Simulation summary

Ti₄Os₅Al in No. 123
functional: DFT (r2SCAN)
net magnetic moment μ: 0.0 μ_B/atom